Within DFT-PBE, Pt2Hf (P63/mmc) is found to have a density of 18.10 g/cm³, an energy above competing phases of 73 meV/atom, a cohesive energy of 6.85 eV/atom and a states at Fermi level of 0.56 per eV per atom.
Within PET-OMat, harmonic (on a structure that the potential relaxed and DFT didn't), bismuth chromite (Fd-3m) is found to have a lowest optical phonon at Γ (negative if imaginary) by a learned potential of -39 cm⁻¹, a highest phonon at Γ without the LO shift by a learned potential of 604 cm⁻¹, a lowest phonon among the waves that double the cell (negative if imaginary) by a learned potential of -39 cm⁻¹, a most imaginary phonon (negative, or 0 if there is none) by a learned potential of -39 cm⁻¹ and a top of the phonon spectrum by a learned potential of 607 cm⁻¹.
Within DFT-PBEsol, beryllium (P63/mmc) (+1.2% strain applied along the [0001] axis) is found to have a density of states within about 0.2 eV of the Fermi level of 0.057 states/eV per atom, a Drude plasma energy (mean over directions) of 5.465 eV, a Drude plasma energy (in the basal plane) of 5.851 eV, a Drude plasma energy (along c) of 4.597 eV, a resistivity times mean free path, ρλ (mean over directions) of 20.74 10⁻¹⁶ Ω m² and a resistivity times mean free path, ρλ (in the basal plane) of 18.56 10⁻¹⁶ Ω m².
Ba2PtSn (Amm2) was studied in DFT (r2SCAN), where its net magnetic moment equals 0.00 μB per atom.
Within an optimally tuned hybrid (PBE-based), Na4MoO8S (F222) is found to have a tuned share of exact exchange at short range of 37.8 % and a spread of the Wannier function that it's tuned on of 2.10 Å².
AlBN2 (P3m1) was studied in MACE-MPA-0 (machine-learned potential), where its volume equals 8.3 Å³ per atom.
Within the learned potential PET-MAD (on structures that it relaxed and DFT didn't), O3-NaCoO2 (R-3m) (ion: Na, by: vacancy) is found to have a migration barrier for Na by vacancies, by a learned potential of 0.85 eV.
Within DFT (r2SCAN), AlGaSc2O6 (P-6m2) (under biaxial strain of -3% in the (0001) plane) is found to have a mean electron effective mass of 0.62 electron masses.
Pd3AgO3 (Pmm2) was studied in DFT-PBEsol, where its logarithmic mean energy of the phonons that couple equals 16.5 meV and its product of λ and the phonons' mean square energy equals 235 meV².
Within hybrid DFT (HSE06), magnesium zirconium trioxide (R-3) is found to have a calculated band gap of 6.23 eV.
Within B3LYP, ordered Hf0.75Zr0.25O2 (P1) is found to have a calculated band gap of 5.77 eV.
PtLaTe (P63/mmc) was studied in hybrid DFT (HSE06), where its calculated band gap equals 0.00 eV.
Within DFT (r2SCAN), RhSrH8 (I4mm) is found to have a formation energy of -0.13 eV per atom.
ScHgCsSe3 (Cmcm) was studied in r2SCAN+rVV10, where its net magnetic moment equals 0.00 μB per atom.
ordered Ga0.5Al0.5N (R3m) was studied in DFT-PBEsol, where its volume equals 10.9 Å³ per atom.
SnCuHoCl6 (R-3) was studied in a symmetry test for piezoelectricity, where its size of the longitudinal piezoelectric coefficient d along c equals 0.0 pC/N, its largest coupling of a longitudinal thickness vibration equals 0.0 %, its largest longitudinal piezoelectric strain coefficient equals 0.0 pC/N, its largest longitudinal piezoelectric stress coefficient equals 0.00 C/m², its largest transverse coefficient e31,f of a clamped film equals 0.00 C/m² and its largest longitudinal piezoelectric voltage coefficient equals 0 mV m/N.